| formula | symmetry | system | method | remark | result |
|---|---|---|---|---|---|
| P3221 SiO2(10-10) on Cmc21 Zn2PN3(100) | - | - | r2SCAN+rVV10 | - | shortest interatomic distance across the interface 1.76 Å |
| cesium potassium silver telluride (CsKAg2Te2) | P-3m1 | - | DFT (PBEsol) | without LO-TO splitting | highest phonon wavenumber at q = 0 (without LO–TO splitting) 143 cm⁻¹ |
| yttrium tin selenide (Y2SnSe4) | C2/m | hole-type charge carriers | HSE06 + spin-orbit coupling | - | thermoelectric power at 600 K and a carrier density of 1e+18 cm⁻³ 511 μV/K; thermoelectric power at 600 K and a carrier density of 1e+19 cm⁻³ 316 μV/K; thermoelectric power at 600 K and a carrier density of 1e+20 cm⁻³ 142 μV/K; thermoelectric power at 600 K and a carrier density of 1e+21 cm⁻³ 48 μV/K |
| Au1 Pd1 Rh1 Zn3 Zr3 | P-6 | - | DFT (r2SCAN) | - | bulk modulus 141 GPa |